Simulation summary

compound & symmetry & case & theory & remark & result & experiment \\
\hline
InBa2SbSe5 & Cmc2_1, orthorhombic & - & r²SCAN with spin–orbit coupling & - & spin splitting of the valence band 15 meV; energy separation of the spin-split conduction bands 0.00 meV; k-linear conduction-band spin-splitting coefficient 0.17 eV Å & - \\
Al2S3 & P3m1, trigonal & - & vdW-DF & - & computed smallest direct gap 2.551 eV & Al2S3 (P61): band gap = 4.1 eV \\
CaZnGa2Al & I-4m2 & - & r2SCAN meta-GGA & - & colour parameter L* 80; a* value -6; CIE 1976 b* coordinate -1; CIELAB chroma 6 & - \\
La2CuSbS5 & Ima2 & - & r²SCAN with spin–orbit coupling & - & undoped thermopower S at 900 K with relaxation time inversely proportional to the DOS -793 μV K⁻¹ & - \\
K4I3Cl & Cmmm, orthorhombic & - & r²SCAN+rVV10 & - & E_hull 22 meV/atom; E_coh 2.99 eV/atom; density 2.99 g/cm^3; formation enthalpy with spin-orbit coupling -1.809 eV/atom & - \\
AuTa3C2 & P6_3/mmc, hexagonal & - & r2SCAN meta-GGA & - & ε1 at 633 nm -4.2; imaginary part of the dielectric constant at a wavelength of 633 nm 28 & - \\
body-centered cubic Au & - & point defect Sb_Au, sublattice concentration 1/32 & DFT (PBEsol) & - & ΔE_sub 0.33 eV & - \\
P63/mmc Re(10-10) on P42/mnm GeO2(100) & - & - & r²SCAN+rVV10 & this method failed a lab check: work of separation & ideal work of separation 3.61 J/m^2 & - \\
SnGaAuSe4 & I-4, tetragonal & - & DFT (PBEsol) & - & atomic volume 25.6 Å³/atom & - \\
Ag3PtY4 & P4/mmm, tetragonal & - & r2SCAN meta-GGA & - & density of states at the Fermi level with spin-orbit coupling 0.61 per eV per atom & - \\
Pd2CoS2 & Ibam, orthorhombic & - & r2SCAN meta-GGA & - & N_3d(EF) of Co in states/(eV·Co atom) 0.81; N_4d(EF) of Pd in states/(eV·Pd atom) 0.38; N_3p(EF) of S in states/(eV·S atom) 0.32 & - \\
Sb & Imm2, orthorhombic & - & HSE06 hybrid DFT & - & computed Eg (with SOC) 0.00 eV & Sb (amorphous): band gap = 0.1 eV \\
GaCrTiC & P6_3mc, hexagonal & - & r2SCAN meta-GGA & - & average QTAIM charge of Ti 1.49 e; average QTAIM charge of Cr 1.00 e; average QTAIM charge of Ga -0.69 e; average QTAIM charge of C -1.79 e & - \\
NaSiB3 & R-3m, rhombohedral & - & r2SCAN meta-GGA & - & formation energy -0.15 eV/atom & - \\
Cd5AuLi6 & Immm, orthorhombic & - & r2SCAN meta-GGA & - & hyperbolic bandwidth 0.00 eV; average interband ε₂ between 800 and 2500 nm 27 & - \\
Y11Gd5O24 & P1, triclinic & (01-1) surface plane, outermost layer YO2, subsurface O, from the bulk band edges & HSE06 hybrid DFT & - & surface ionization energy 5.80 eV & - \\
TiZr2Se6 & C2/m, monoclinic & n-type carriers & HSE06 with spin–orbit coupling & - & thermoelectric power (TEP) at 900 K with doping of 1e+18 per cubic centimetre 63 μV K⁻¹; thermoelectric power (TEP) at 900 K with doping of 1e+19 per cubic centimetre -139 μV K⁻¹; thermoelectric power (TEP) at 900 K with doping of 1e+20 per cubic centimetre -321 μV K⁻¹; thermoelectric power (TEP) at 900 K with doping of 1e+21 per cubic centimetre -151 μV K⁻¹ & - \\
InAg3F7 & Cm, monoclinic & - & r2SCAN meta-GGA & - & C46 -5.1 GPa & - \\
SnPd2La2 & P4/mbm, tetragonal & - & r2SCAN meta-GGA & - & hyperbolic bandwidth 0.00 eV; average interband ε₂ between 800 and 2500 nm 33 & - \\
crystalline Ir3Pt deposited on amorphous ZrO2, with 4.5 O/nm² at the interface & - & - & r2SCAN meta-GGA & a learned potential made the glass; this method failed its lab check & effective work function 5.746 eV & - \\
Mn2La3Sb3O14 & R-3m, rhombohedral & - & r²SCAN+U & - & La 5d orbital occupancy per atom 1.1; mean energy of the filled lanthanum 5d states measured from the valence band edge -3.86 eV; La 4f orbital occupancy per atom 0.2; mean energy of the filled lanthanum 4f states measured from the valence band edge -2.84 eV; Mn 3d orbital occupancy per atom 5.1; mean energy of the filled manganese 3d states measured from the valence band edge -2.74 eV & - \\
VBe2CsCl8 & R-3, rhombohedral & - & r²SCAN+U+rVV10 & - & dNN(Be–Cl) 1.94 Å; dNN(V–Cl) 2.40 Å; dNN(Cs–Cl) 3.49 Å & - \\
Ga2CuNb & P4/mmm, tetragonal & - & r2SCAN meta-GGA & - & colour parameter L* 73; a* value 0.00; CIE 1976 b* coordinate -1; CIELAB chroma 2 & - \\
GaZnAu3Ag & P2_1/m, monoclinic & - & r2SCAN meta-GGA & - & dNN(Au–Ga) 2.69 Å; dNN(Au–Zn) 2.69 Å; dNN(Ag–Ga) 2.74 Å & - \\
SnPtO4 & I41md & - & SG4 & - & effective mass of electrons 0.44 m₀ & - \\
MgAl3 & P3m1 & - & r²SCAN with the coupling to phonons & - & γ (r2SCAN, with SOC correction if any) 4.81 mJ/(mol K²) & - \\
NaGeO5As & C2/c, monoclinic & - & r2SCAN meta-GGA & - & one-dimensional rms displacement of Na atoms at 0 K 0.064 Å; one-dimensional rms displacement of Ge atoms at 0 K 0.034 Å; one-dimensional rms displacement of As atoms at 0 K 0.033 Å; one-dimensional rms displacement of O atoms at 0 K 0.055 Å & - \\
Al6PAsSb4 & P1, triclinic & point defect P_i^0, 48-atom supercell & DFT-LDA & - & M_tot per cell 0.979 Bohr magnetons; maximum site-projected spin moment 0.223 Bohr magnetons & - \\
AuCo3N & Pm-3m, cubic & - & r2SCAN meta-GGA & metallic, and in good metals electrons carry most of the heat & B/G 2.27; longitudinal elastic wave velocity (vl) 5.41 km s⁻¹; S-wave velocity VS 2.85 km s⁻¹; mean sound speed 3.18 km s⁻¹; Debye temperature 424 K; minimum lattice thermal conductivity κ_min 1.2 W/m-K & - \\
AuNa2H5 & I4mm, tetragonal & - & HSE06 hybrid DFT & - & computed Eg 1.70 eV & - \\
AuCsTe2Se & C2/c, monoclinic & (100) surface plane, 9.7 Å thick layer & HSE06 hybrid DFT & - & surface ionization energy 4.80 eV & - \\
V5O12 & C2, monoclinic & - & HSE06 hybrid DFT & - & computed Eg 2.65 eV & - \\